First-principles data

(110)-oriented CaGeO$_{3}$ perovskite surface [No. 62]; r2SCAN meta-GGA; γ$_{surf}$ 1.24 J m⁻²
Cd3ZnSe4 [P-43m], (310) surface; r2SCAN meta-GGA (remark: perhaps lowered by a distortion); γ$_{surf}$ 0.50 J m⁻²
Ti-Ru-Ga compound Ti$_{4}$Ru$_{5}$Ga [No. 123], (110) slab, 4.3 Å thick; PET-OMat-S (machine-learned potential); γ$_{surf}$ 2.25 J m⁻²
Ag4MnSb2S6 [P21/c], (001) surface, ending in S over Sb; r2SCAN meta-GGA; γ$_{surf}$ 0.51 J m⁻²
Hf4TiC2N3 [Immm], (010) surface, 9.0 Å film; SevenNet-l3i5 (machine-learned potential); γ$_{surf}$ 1.49 J m⁻²
(01$\bar{1}$1)-oriented KY$_{2}$SbTe$_{2}$ surface [No. 164]; r2SCAN+rVV10; γ$_{surf}$ 0.62 J m⁻²
iron palladium antimonide FePdSb$_{6}$ [No. 201], (301) slab, nonmagnetic calculation; r2SCAN meta-GGA; γ$_{surf}$ 0.92 J m⁻²
lanthanum hafnium oxide La$_{2}$HfO$_{5}$ [No. 15], (311) slab; r2SCAN meta-GGA; γ$_{surf}$ 1.05 J m⁻²